First-principles data

Compound & Space group & Functional & Result \\
\hline
D022-Al$_3$Mg & I4/mmm & PET-OMat-S (machine-learned potential) & volume of the conventional unit cell 142.2 Å³; number of formula units Z 2 \\
Ca8NiC & P-3m1 & r2SCAN meta-GGA & conventional cell volume 689.4 Å³; number of atoms in the cell 20 \\